First-principles data

1. hexagonal VTa2B6 [P6/mmm]: DFT-r2SCAN energy above hull 43 meV/atom, cohesive energy 7.13 eV/atom, states at Fermi level 0.29 per eV per atom, unenhanced Sommerfeld coefficient 6.21 mJ/(mol K²), density 10.02 g/cm³, formation energy with spin-orbit coupling -0.712 eV/atom
2. cubic Cr4CuSe8 [F-43m]: DFT-r2SCAN energy above hull 22 meV/atom, cohesive energy 3.61 eV/atom, states at Fermi level 0.42 per eV per atom, unenhanced Sommerfeld coefficient 12.7 mJ/(mol K²), density 5.59 g/cm³
3. orthorhombic Pt5Fe3 [Ibam]: DFT-r2SCAN energy above hull 14 meV/atom, cohesive energy 5.60 eV/atom, states at Fermi level 0.52 per eV per atom, unenhanced Sommerfeld coefficient 9.92 mJ/(mol K²), density 16.48 g/cm³, formation energy with spin-orbit coupling -0.288 eV/atom
4. monoclinic IrNiLa [C2/m]: DFT-r2SCAN energy above hull 80 meV/atom, cohesive energy 5.73 eV/atom, states at Fermi level 0.44 per eV per atom, unenhanced Sommerfeld coefficient 3.12 mJ/(mol K²), density 11.46 g/cm³, formation energy with spin-orbit coupling -0.494 eV/atom
5. monoclinic Ga20Pt11U4 [C2/m]: DFT-r2SCAN energy above hull 0.0 meV/atom, cohesive energy 4.75 eV/atom, states at Fermi level 0.41 per eV per atom, unenhanced Sommerfeld coefficient 33.9 mJ/(mol K²), density 12.39 g/cm³, formation energy with spin-orbit coupling -0.700 eV/atom
6. HfSnBi [P4/nmm]: r²SCAN+rVV10 energy above hull 24 meV/atom, cohesive energy 4.50 eV/atom, states at Fermi level 0.42 per eV per atom, unenhanced Sommerfeld coefficient 2.94 mJ/(mol K²), density 11.51 g/cm³, formation energy with spin-orbit coupling -0.274 eV/atom
7. orthorhombic Ru5Mo2W [Fmm2]: DFT-r2SCAN energy above hull 29 meV/atom, cohesive energy 6.35 eV/atom, states at Fermi level 0.71 per eV per atom, unenhanced Sommerfeld coefficient 13.36 mJ/(mol K²), density 12.77 g/cm³, formation energy with spin-orbit coupling -0.012 eV/atom
8. monoclinic CuSr2As2 [C2/m]: r²SCAN+rVV10 energy above hull 62 meV/atom, cohesive energy 3.85 eV/atom, states at Fermi level 0.04 per eV per atom, unenhanced Sommerfeld coefficient 0.45 mJ/(mol K²), density 5.24 g/cm³
9. double perovskite ReCaSr2O6: DFT-r2SCAN energy above hull 0.0 meV/atom, cohesive energy 5.78 eV/atom, states at Fermi level 0.12 per eV per atom, unenhanced Sommerfeld coefficient 2.8 mJ/(mol K²), density 6.01 g/cm³, formation energy with spin-orbit coupling -2.754 eV/atom
10. tetragonal Ni9CeGe4 [I4/mcm]: DFT-r2SCAN energy above hull 13 meV/atom, cohesive energy 4.76 eV/atom, states at Fermi level 0.87 per eV per atom, unenhanced Sommerfeld coefficient 28.6 mJ/(mol K²), density 8.77 g/cm³; vs expt.: Ni9CeGe4 (phase not stated): Sommerfeld coefficient = 5502 mJ/(mol K²) (0.08 K, C/T at 80 mK, not extrapolated; non-Fermi-liquid heavy fermion, specific heat)
11. hexagonal PdMnGe [P-62m]: DFT-r2SCAN energy above hull 0.0 meV/atom, cohesive energy 4.14 eV/atom, states at Fermi level 0.41 per eV per atom, unenhanced Sommerfeld coefficient 2.94 mJ/(mol K²), density 8.42 g/cm³
12. EuPdTl2 [Cmcm]: DFT-r2SCAN energy above hull 0.0 meV/atom, cohesive energy 3.11 eV/atom, states at Fermi level 0.62 per eV per atom, unenhanced Sommerfeld coefficient 5.88 mJ/(mol K²), density 11.11 g/cm³, formation energy with spin-orbit coupling -0.528 eV/atom
13. cubic SnCuPdMg [F-43m]: DFT-r2SCAN energy above hull 66 meV/atom, cohesive energy 3.60 eV/atom, states at Fermi level 0.23 per eV per atom, unenhanced Sommerfeld coefficient 2.20 mJ/(mol K²), density 7.96 g/cm³, formation energy with spin-orbit coupling -0.359 eV/atom
14. monoclinic TaTi [P21/m]: DFT-r2SCAN energy above hull 58 meV/atom, cohesive energy 6.27 eV/atom, states at Fermi level 1.13 per eV per atom, unenhanced Sommerfeld coefficient 5.32 mJ/(mol K²), density 10.78 g/cm³, formation energy with spin-orbit coupling 0.049 eV/atom
15. monoclinic NbHf2Ca3N6 [C2/m]: DFT-r2SCAN energy above hull 12 meV/atom, cohesive energy 6.18 eV/atom, states at Fermi level 0.17 per eV per atom, unenhanced Sommerfeld coefficient 4.8 mJ/(mol K²), density 7.16 g/cm³, formation energy with spin-orbit coupling -1.664 eV/atom
16. tetragonal Ag3Sc2Y [P4/mmm]: DFT-r2SCAN energy above hull 8 meV/atom, cohesive energy 3.74 eV/atom, states at Fermi level 0.67 per eV per atom, unenhanced Sommerfeld coefficient 9.42 mJ/(mol K²), density 6.58 g/cm³